{"formula": "tetragonal Ru3FeLa4As4O4", "sg": "P-42m", "xc": "r2SCAN+SOC", "MAE density [MJ/m³]": -0.38, "MAE [meV per magnetic atom]": -0.69, "total spin magnetisation (μ₀M_spin) [T]": 0.05}
{"formula": "Au on amorphous HfSiO4", "xc": "r²SCAN", "remark": "a learned potential made the glass", "Φ_m,vac (separated metal slab) [eV]": 5.12, "rigid work of separation [J m⁻²]": 0.215}